Computed values

DFT (r2SCAN) predicts that Sc3MoN4 (P2/c, no. 13) has a maximum local moment m_max of 0.93 Bohr magnetons and a magnetic polarization J of 0.00 T.